First-principles data

CdLi₂SiS₄ (#31), Si on the Li site by r²SCAN with HSE06 band edges → (3+/1+) transition level above the valence band 1.70 eV, (3+/1+) transition level below the conduction band 2.17 eV, (1+/0) donor level above the valence band 2.86 eV, (1+/0) donor level below the conduction band 1.01 eV, (0/1-) acceptor level above the valence band 3.13 eV, (0/1-) acceptor level below the conduction band 0.74 eV
2H-WS₂, substitutional Y on the W site by HSE (remark: further charges may be stable) → (0/1-) acceptor level above the valence band 0.09 eV, (0/1-) acceptor level below the conduction band 1.50 eV
Zn₂MgS₃ (#44), substitutional F on the S site, Wyckoff site 2b, x = 0, y = 0.5, z = 0.23 by r²SCAN with HSE06 band edges → (1+/1-) transition level above the valence band 2.82 eV, (1+/1-) transition level below the conduction band 0.87 eV
Zn₂HgS₃ (#43), substitutional Li on the Hg site by r²SCAN with HSE06 band edges (remark: further charges may be stable) → (1+/1-) transition level above the valence band 0.14 eV, (1+/1-) transition level below the conduction band 1.96 eV
theta-Al₂O₃ (#12), complex formed by substitutional Ga on the Al site and substitutional Si on the Al site by HSE → (1+/1-) transition level above the valence band 5.79 eV, (1+/1-) transition level below the conduction band 0.78 eV
gamma-TaON, H interstitial by r²SCAN with HSE06 band edges → (1+/1-) transition level above the valence band 3.05 eV, (1+/1-) transition level below the conduction band 0.33 eV
ZrOTe (#129), substitutional Pm on the Zr site by HSE (remark: 4f levels left out) → (0/1-) acceptor level above the valence band 0.02 eV, (0/1-) acceptor level below the conduction band 1.27 eV
4H-AlN, substitutional Mg on the Al site, site 2a: 0 0 0 by HSE (remark: further charges may be stable) → (0/1-) acceptor level above the valence band 0.74 eV, (0/1-) acceptor level below the conduction band 4.57 eV; vs observed: AlN (phase not stated): defect level above the valence band = 0.5 eV (for Mg, 10 K, acceptor, approximate, photoluminescence); AlN (wurtzite, P63mc): defect level above the valence band = 510 meV (for Mg, acceptor activation energy)
AgZnGaTe3 (Cm), Sr on Ag's site by HSE → (1+/0) donor level above the valence band 0.96 eV, (1+/0) donor level below the conduction band 0.01 eV
Zr₂Ba₃O₇ (#139), substitutional Er on the Ba site, 4e site (0, 0, 0.19) by r²SCAN with HSE06 band edges (remark: 4f levels left out) → (1+/0) donor level above the valence band 4.68 eV, (1+/0) donor level below the conduction band 0.00 eV
Li8Nb2O9 (P-1), interstitial O by HSE → (2+/1+) double donor level above the valence band 1.16 eV, (2+/1+) double donor level below the conduction band 3.78 eV, (1+/0) donor level above the valence band 1.36 eV, (1+/0) donor level below the conduction band 3.58 eV, (0/1-) acceptor level above the valence band 1.84 eV, (0/1-) acceptor level below the conduction band 3.10 eV
HgCu₂SiSe₂S₂ (#42), substitutional N on the Se site by DD-RSH-CAM (remark: further charges may be stable) → (0/1-) acceptor level above the valence band 0.93 eV, (0/1-) acceptor level below the conduction band 0.77 eV
O1-NiO₂ (#164), substitutional N on the O site by HSE → (0/1-) acceptor level above the valence band 1.62 eV, (0/1-) acceptor level below the conduction band 0.87 eV
ordered Sc₀.₁₂₅Ga₀.₈₇₅N (#8), substitutional Si on the Ga site, Wyckoff site 4b, x = 0.25, y = 0.25, z = 0.5 by DD-RSH-CAM → (1+/0) donor level above the valence band 3.74 eV, (1+/0) donor level below the conduction band 0.03 eV
ordered Ga₀.₈₇₅Al₀.₁₂₅Sb (#216), Sb self-interstitial by HSE → (1+/0) donor level above the valence band 0.24 eV, (1+/0) donor level below the conduction band 0.69 eV, (0/1-) acceptor level above the valence band 0.76 eV, (0/1-) acceptor level below the conduction band 0.17 eV
ordered Mg₀.₅Zn₀.₅Te₀.₅Se₀.₅ (#160), substitutional Li on the Zn site by r²SCAN+rVV10 with HSE06 band edges → (0/1-) acceptor level above the valence band 0.11 eV, (0/1-) acceptor level below the conduction band 2.43 eV